Simulation summary

| formula | symmetry | case | theory | result |
|---|---|---|---|---|
| C$_{15}$H$_{7}$NO$_{3}$S | P$\bar{1}$ | - | r2SCAN+rVV10 shifted to the HSE06 gap | theoretical onset above band gap 0.06 eV; onset of direct absorption at 10 per μm 2.58 eV; direct absorption at 589 nm 0.00 per μm; efficiency of an ideal solar cell 0.5 μm thick by direct absorption 11.5 % |
| CaNb$_{3}$O$_{6}$ | Immm | - | r²SCAN | largest spin moment within a sphere 0.18 μB |
| Li2LaAgI6 | P-3m1 | - | vdW-DF3-opt1 | theoretical smallest direct gap 2.785 eV |
| Pt$_{3}$Ni$_{2}$Cu | P4/mmm | - | PBEsol | formation energy -0.10 eV per atom |
| Ba$_{2}$AuAs | Cmcm | - | r2SCAN+rVV10 | shear modulus 9 GPa; Young's modulus 24 GPa |
| Sn4C | P21/m | - | r²SCAN | largest atomic moment 0.10 μB; magnetisation 0.00 T; size of the spin polarisation at Fermi level 6 % |
| V$_{3}$B$_{2}$ (101) surface | P4/mbm | 5.3 Å film | r²SCAN | surface energy 4.05 J/m² |
| Ni$_{3}$Cu$_{2}$ | R$\bar{3}$m | - | r²SCAN | field gradient Vzz (Cu) -0.49 ×10²¹ V/m²; field gradient's asymmetry (Cu) 0.00; quadrupole coupling size (Cu) 2.60 MHz; highest NQR line (Cu) 1.30 MHz |